* BeZn2O3 [#36]: PET-OMat-S (machine-learned potential) unit cell volume 246.2 Å³, number of formula units Z 4
* Ag2NiFeF7 [#74]: PBE+U conventional cell volume 608.5 Å³, number of formula units Z 4
* NbFeNiSi2 [I-4m2]: r2SCAN meta-GGA unit cell volume 127.4 Å³, number of formula units Z 2, volume per atom 12.74 Å³
* ScAs3Se6 [#31]: r2SCAN+rVV10 unit cell volume (Z = 2) 507.2 Å³
* CsPbF2I [#47]: PET-MAD-S 1.6 (machine-learned potential) unit-cell volume 313.1 Å³, number of atoms in the cell 10
* TiO2 (titanium(IV) oxide) [#194]: GFN1-xTB (tight binding) unit cell volume (12 atoms) 254.3 Å³
* La3FeInS7 [#173]: r2SCAN meta-GGA unit-cell volume 568.8 Å³, number of atoms in the cell 24
* Rh3B7O13Br [#219]: HSE06 hybrid DFT conventional cell volume (Z = 8) 1768 Å³
* Ti6PdSn [#147]: DFT (PBEsol) unit cell volume 393.8 Å³, number of formula units Z 3
* InPbTe [#166]: DFT-LDA cell volume (hexagonal axes, Z = 6) 638.3 Å³, volume per atom 35.46 Å³
* AlTe (aluminium monotelluride) [#225]: SevenNet-0 (machine-learned potential) unit cell volume 210.4 Å³, number of atoms in the cell 8, volume per atom 26.30 Å³
* Si2GeSb4 [P21/m]: DFT (PBE) cell volume 462.3 Å³, number of atoms in the cell 14
* ZrTaNb4N6 [#156]: DFT (PBE) cell volume (Z = 1) 131.9 Å³
* Mg2Cd3SSe4 [#8]: DFT (PBEsol) cell volume 532.9 Å³, number of formula units Z 2
* ScAgS2 [P-3m1]: BEEF-vdW cell volume V 79.75 Å³, number of atoms in the cell 4, volume per atom 19.94 Å³
* ScNiP [#62]: DFT (PBE) unit cell volume (Z = 4) 168.4 Å³, volume per atom 14.03 Å³